Within r2SCAN, CoAsS (cobalt sulfarsenide) (space group #31) is found to have a mean phonon frequency of 267 cm-1, a Debye temperature of the mean phonon frequency of 511 K, a widest phonon gap of 0 cm-1, a zero point energy of 49.6 meV/atom and an isochoric specific heat at 298 K of 0.390 J/(g K).

Bi3Au8La (space group #160) was studied in r2SCAN, where its states at the Fermi level equals 0.23 per eV per atom.

Cu2GeTe2S (space group #44) was studied in r2SCAN, where its mean interband ε2 from 800 to 2500 nm equals 13.

Within r2SCAN, La4B2N5 (space group C2/m) is found to have an elastic constant (C11) of 267 GPa, an elastic constant (C12) of 86.5 GPa, an elastic constant (C13) of 84.2 GPa, an elastic constant (C22) of 206 GPa, an elastic constant (C23) of 85.2 GPa and an elastic constant (C33) of 263 GPa.

Within r²SCAN+rVV10, a random solid solution of ZnSnxSi1−xAs2 (x = 0.25) (space group #122) is found to have a formation energy of -0.25 eV/atom.

Within HSE06, La2Cu2Sb2N (space group #139) is found to have a volume of 23.0 Å³/atom.

PuP2O6F2 (space group #12) was studied in r²SCAN+rVV10, where its exfoliation energy equals 16.3 meV/Å², its exfoliation energy equals 42 meV/atom and its layer ionisation energy equals 7.45 eV.

ordered YCu2Ge1.5Si0.5 (space group #115) was studied in r2SCAN, where its electrons per atom (filled shells, Y 4d) equals 2.2, its band centre from the Fermi level (filled shells, Y 4d) equals -2.82 eV, its electrons per atom (filled shells, Cu 3d) equals 9.7, its band centre from the Fermi level (filled shells, Cu 3d) equals -3.78 eV, its electrons per atom (filled shells, Ge 4s) equals 1.4 and its band centre from the Fermi level (filled shells, Ge 4s) equals -9.14 eV.